| formula | space group | theory | lattice vibrational free energy at 50 K [meV/atom] | lattice vibrational free energy at 100 K [meV/atom] | lattice vibrational free energy at 200 K [meV/atom] | lattice vibrational free energy at 298 K [meV/atom] | lattice vibrational free energy at 600 K [meV/atom] | lattice vibrational free energy at 1000 K [meV/atom] |
|---|---|---|---|---|---|---|---|---|
| monoclinic Cs3Sr2UTe6 | #12 | r2SCAN+rVV10 | 13 | 4 | -31 | -78 | -266 | -576 |
| ZnC2O4N4H6 | Pc | r2SCAN+rVV10 | 194 | 193 | 187 | 177 | 125 | 16 |
| hexagonal Rb3W2Cl9 | #194 | r2SCAN+U+rVV10 | 25 | 19 | -7 | -43 | -199 | -465 |
| BaSr2MgSi2O8 | P-3m1 | r2SCAN | 72 | 70 | 60 | 42 | -47 | -220 |
| tetragonal C4H6FN3Zn | #122 | r2SCAN+rVV10 | 197 | 195 | 190 | 180 | 128 | 22 |
| rhombohedral Cd4ZnO5 | #160 | r2SCAN | 48 | 44 | 28 | 3 | -114 | -325 |
| Ba3Zr2TiO9 | P-3m1 | r2SCAN | 54 | 52 | 40 | 19 | -82 | -273 |
| stibivanite-2O (VSb2O5) | - | r2SCAN+U | 65 | 63 | 51 | 31 | -64 | -246 |
| tetragonal Cs2KMnF6 | #139 | r2SCAN+U | 36 | 32 | 12 | -19 | -152 | -388 |
| tetragonal Gd2Mo2O7 | #88 | r2SCAN+U | 61 | 59 | 49 | 31 | -62 | -241 |
| orthorhombic V2O3F | #38 | r2SCAN+U | 70 | 69 | 63 | 50 | -26 | -183 |
| α-osmium tetraphosphide | #14 | r2SCAN | 61 | 60 | 52 | 36 | -50 | -220 |
| monoclinic Ag2MnCr2S6 | #12 | r2SCAN | 41 | 38 | 21 | -5 | -125 | -342 |
| FeCO3 | C2/c | r2SCAN+U | 103 | 102 | 95 | 82 | 11 | -133 |
| Cd4TeSe3 | Pmm2 | r2SCAN+rVV10 | 20 | 12 | -17 | -57 | -226 | -509 |
| BiCuO3 | P21/c | r2SCAN | 60 | 57 | 45 | 25 | -74 | -261 |